VAg₇F₁₂ (R3̄); DFT-r2SCAN; effective density of valence states at 300 K 3.2e+20 per cm³; distance to the next valence band of its spin 0.05 eV; distance to the valence top of the other spin 0.07 eV
HgLaNa₂F₈ (P1̄); DFT-r2SCAN; effective density of valence states at 300 K 7.4e+20 per cm³; distance to the next valence band of its spin 0.27 eV; distance to the valence top of the other spin 0.19 eV
PuBa₂RbBr₈ (Pmmm); r²SCAN+rVV10; effective density of valence states at 300 K 4.1e+20 per cm³; distance to the next valence band of its spin 0.20 eV; distance to the valence top of the other spin 0.66 eV
Ti₃Cr₂Ca₃O₁₂ (Ia3̄d); r²SCAN+U; effective density of valence states at 300 K 4.4e+20 per cm³; distance to the next valence band of its spin 0.00 eV; distance to the valence top of the other spin 0.04 eV
WCrSr₂O₆ (P2₁/c); r²SCAN+U; effective density of valence states at 300 K 1.5e+20 per cm³; distance to the next valence band of its spin 0.00 eV; distance to the valence top of the other spin 1.24 eV
Ba2LuCrO6 (Fm-3m); r²SCAN+U; effective density of valence states at 300 K 6.3e+20 per cm³; distance to the next valence band of its spin 0.36 eV; distance to the valence top of the other spin 0.39 eV
Rb₃O₂F₂ (Immm); DFT-r2SCAN; effective density of valence states at 300 K 1.1e+21 per cm³; distance to the next valence band of its spin 2.74 eV; distance to the valence top of the other spin 0.46 eV
CsZnNpTe3 (Cmcm); r²SCAN+rVV10; effective density of valence states at 300 K 3.6e+19 per cm³; distance to the next valence band of its spin 0.00 eV; distance to the valence top of the other spin 1.04 eV
V₄OF₁₁ (C2); r²SCAN+U; effective density of valence states at 300 K 3.8e+20 per cm³; distance to the next valence band of its spin 0.01 eV
NbCs₂IBr₅ (I4mm); r²SCAN+rVV10; effective density of valence states at 300 K 3e+19 per cm³; distance to the next valence band of its spin 1.80 eV; distance to the valence top of the other spin 1.35 eV
NpPb₂NaBr₈ (P2/m); r²SCAN+rVV10; effective density of valence states at 300 K 4.1e+20 per cm³; distance to the next valence band of its spin 0.06 eV; distance to the valence top of the other spin 1.31 eV
Ni₃P₂O₈ (Cmce); r²SCAN+U; effective density of valence states at 300 K 1.4e+20 per cm³; distance to the next valence band of its spin 0.06 eV; distance to the valence top of the other spin 0.09 eV